Computed values

Compound  Symmetry  Functional  Bulk modulus [GPa]  experimental value
CuFeSe4  P2/m  r2SCAN  67  -
HgIn2Te4  I-42m  revPBE+D3  32  bulk modulus = 29.9 GPa (defect stannite, single crystal, 77 K or room temperature, ultrasonic pulse superposition)